Simulation summary

| Compound | Space group | Method | Total magnetic moment [μB/formula unit] |
|---|---|---|---|
| AcFe3(BO3)4 | R32 | r²SCAN+U | 0.00 |